Calculated properties

DFT (r2SCAN) predicts that YTi2Ru3 (P4/mmm) has an Y 4d partial density of states at the Fermi level per eV per Y atom of 0.27, a Ti 3d partial density of states at the Fermi level per eV per Ti atom of 0.24 and a Ru 4d partial density of states at the Fermi level per eV per Ru atom of 0.21.